At the r2SCAN + spin-orbit coupling level, hole transport in monoclinic In2GeSe4 in C2/m, No. 12 (remark: The undoped crystal's own electrons and holes change the coefficient by 10 μV/K or more up to 10¹⁹ per cm³ at 600 K and up to 10²⁰ at 900 K, and the second set's often at heavier doping and lower temperature too. Those values, of which some even have their sign reversed, hang on the gap, and on giving electrons and holes the same relaxation time. r2SCAN usually makes a gap too narrow. HSE06 gives these bands a gap of 0.56 eV) shows a Seebeck coefficient S at T = 300 K and doping concentration 1e+18 cm⁻³ of 486 μV K⁻¹, a Seebeck coefficient S at T = 300 K and doping concentration 1e+19 cm⁻³ of 299 μV K⁻¹, a Seebeck coefficient S at T = 300 K and doping concentration 1e+20 cm⁻³ of 129 μV K⁻¹ and a Seebeck coefficient S at T = 300 K and doping concentration 1e+21 cm⁻³ of 43 μV K⁻¹.